[r2SCAN+rVV10] P2 Se6 Zn2 [#12]: mean Bader basin volume (Zn) = 12.4 Å³, mean Bader basin volume (P) = 14.6 Å³, mean Bader basin volume (Se) = 29.3 Å³
[r2SCAN+rVV10] Er1 P2 Se6 Tl1 [#4]: mean Bader basin volume (Tl) = 29.6 Å³, mean Bader basin volume (Er) = 16.0 Å³, mean Bader basin volume (P) = 14.7 Å³, mean Bader basin volume (Se) = 30.3 Å³
[r2SCAN] Ba1 La2 Mg9 [#166]: mean Bader basin volume (Ba) = 32.4 Å³, mean Bader basin volume (La) = 32.5 Å³, mean Bader basin volume (Mg) = 27.6 Å³
[r2SCAN] Pt5 Ru3 [#123]: mean Bader basin volume (Ru) = 13.0 Å³, mean Bader basin volume (Pt) = 15.6 Å³
[r2SCAN+rVV10] La3 Sb2 Te1 [#164]: mean Bader basin volume (La) = 24.6 Å³, mean Bader basin volume (Sb) = 44.5 Å³, mean Bader basin volume (Te) = 44.3 Å³
[r2SCAN] Cr1 Mo2 W6 [#69]: mean Bader basin volume (W) = 16.3 Å³, mean Bader basin volume (Mo) = 14.8 Å³, mean Bader basin volume (Cr) = 11.2 Å³
[r2SCAN] Remeika phase La3Rh4Sn13: mean Bader basin volume (La) = 22.4 Å³, mean Bader basin volume (Rh) = 20.9 Å³, mean Bader basin volume (Sn) = 24.7 Å³
[r2SCAN] K2H2P2O6·H2O [P21/c]: mean Bader basin volume (K) = 20.4 Å³, mean Bader basin volume (H) = 1.6 Å³, mean Bader basin volume (P) = 5.7 Å³, mean Bader basin volume (O) = 18.9 Å³
[r2SCAN] Sc3Pd4Sn [P4/mmm]: mean Bader basin volume (Sc) = 10.7 Å³, mean Bader basin volume (Pd) = 22.4 Å³, mean Bader basin volume (Sn) = 20.5 Å³
[r2SCAN] Zr5TiZn4 [P4/mmm]: mean Bader basin volume (Zr) = 18.2 Å³, mean Bader basin volume (Ti) = 16.9 Å³, mean Bader basin volume (Zn) = 20.2 Å³
[r2SCAN+rVV10] Cs2 Sn1 Te6 U2 [#12]: mean Bader basin volume (Cs) = 40.9 Å³, mean Bader basin volume (U) = 23.1 Å³, mean Bader basin volume (Sn) = 26.1 Å³, mean Bader basin volume (Te) = 48.3 Å³
[r2SCAN] Al1 Nb1 Zn1 [#38]: mean Bader basin volume (Nb) = 17.4 Å³, mean Bader basin volume (Zn) = 16.1 Å³, mean Bader basin volume (Al) = 11.7 Å³
[r2SCAN] C3 Ge3 Mo4 V2 [#15]: mean Bader basin volume (V) = 8.9 Å³, mean Bader basin volume (Mo) = 13.1 Å³, mean Bader basin volume (Ge) = 17.6 Å³, mean Bader basin volume (C) = 9.9 Å³
[r2SCAN] V4CH3 [#166]: mean Bader basin volume (V) = 9.9 Å³, mean Bader basin volume (C) = 10.0 Å³, mean Bader basin volume (H) = 4.8 Å³
[r2SCAN+rVV10] Cs2PdI2Br4 [I4/mmm]: mean Bader basin volume (Cs) = 38.0 Å³, mean Bader basin volume (Pd) = 16.5 Å³, mean Bader basin volume (I) = 41.2 Å³, mean Bader basin volume (Br) = 34.9 Å³
[r2SCAN] Ca2Pt4AgSn3 [P-4m2]: mean Bader basin volume (Ca) = 14.4 Å³, mean Bader basin volume (Pt) = 26.1 Å³, mean Bader basin volume (Ag) = 19.2 Å³, mean Bader basin volume (Sn) = 20.9 Å³
[r2SCAN+rVV10] Br8 Hg1 Sn3 Tl2 [#160]: mean Bader basin volume (Tl) = 38.3 Å³, mean Bader basin volume (Hg) = 49.1 Å³, mean Bader basin volume (Sn) = 23.8 Å³, mean Bader basin volume (Br) = 40.4 Å³
[r2SCAN] Sb2 Sc3 Se1 [#71]: mean Bader basin volume (Sc) = 12.1 Å³, mean Bader basin volume (Sb) = 37.5 Å³, mean Bader basin volume (Se) = 31.5 Å³
[r2SCAN+rVV10] Pd1 Ra4 [#10]: mean Bader basin volume (Ra) = 61.6 Å³, mean Bader basin volume (Pd) = 43.1 Å³
[r2SCAN] Al3 Ni6 V1 [#11]: mean Bader basin volume (V) = 9.9 Å³, mean Bader basin volume (Ni) = 14.7 Å³, mean Bader basin volume (Al) = 5.5 Å³
[r2SCAN] Ce1 O12 Rb2 Te3 [#166]: mean Bader basin volume (Rb) = 29.9 Å³, mean Bader basin volume (Ce) = 15.7 Å³, mean Bader basin volume (Te) = 8.4 Å³, mean Bader basin volume (O) = 15.8 Å³
[r2SCAN+rVV10] La2(C3H2O6)3·6H2O [#155]: mean Bader basin volume (La) = 17.3 Å³, mean Bader basin volume (H) = 1.7 Å³, mean Bader basin volume (C) = 4.7 Å³, mean Bader basin volume (O) = 16.3 Å³
[r2SCAN] Al3 Pt1 Sn2 Y3 [#189]: mean Bader basin volume (Y) = 16.5 Å³, mean Bader basin volume (Pt) = 36.3 Å³, mean Bader basin volume (Al) = 13.5 Å³, mean Bader basin volume (Sn) = 35.5 Å³
[r2SCAN] Cr5 Cu1 Rh6 [#71]: mean Bader basin volume (Cr) = 10.3 Å³, mean Bader basin volume (Rh) = 16.4 Å³, mean Bader basin volume (Cu) = 11.2 Å³
[r2SCAN+rVV10] As4 Mg3 Rb2 Si1 [#21]: mean Bader basin volume (Rb) = 29.4 Å³, mean Bader basin volume (Mg) = 6.7 Å³, mean Bader basin volume (Si) = 15.8 Å³, mean Bader basin volume (As) = 42.6 Å³
[r2SCAN] Ir2ZnSi [Fm-3m]: mean Bader basin volume (Ir) = 17.3 Å³, mean Bader basin volume (Zn) = 8.8 Å³, mean Bader basin volume (Si) = 9.0 Å³
[r2SCAN+rVV10] Hf1 P2 S8 [#12]: mean Bader basin volume (Hf) = 12.4 Å³, mean Bader basin volume (P) = 10.3 Å³, mean Bader basin volume (S) = 28.8 Å³
[r2SCAN] Al8 Cr4 Sc1 [#139]: mean Bader basin volume (Sc) = 12.6 Å³, mean Bader basin volume (Cr) = 17.1 Å³, mean Bader basin volume (Al) = 15.5 Å³
[r2SCAN] Fe2 N1 Ta4 [#227]: mean Bader basin volume (Ta) = 15.2 Å³, mean Bader basin volume (Fe) = 13.8 Å³, mean Bader basin volume (N) = 10.0 Å³
[r2SCAN] Bi12SiO20 [I23]: mean Bader basin volume (Bi) = 20.9 Å³, mean Bader basin volume (Si) = 3.0 Å³, mean Bader basin volume (O) = 14.6 Å³
[r2SCAN] Ca1 In8 Rh4 [#139]: mean Bader basin volume (Ca) = 14.4 Å³, mean Bader basin volume (Rh) = 20.2 Å³, mean Bader basin volume (In) = 20.2 Å³
[r2SCAN] Ga1 Ge2 La1 O7 [#14]: mean Bader basin volume (La) = 17.5 Å³, mean Bader basin volume (Ga) = 8.0 Å³, mean Bader basin volume (Ge) = 7.8 Å³, mean Bader basin volume (O) = 14.2 Å³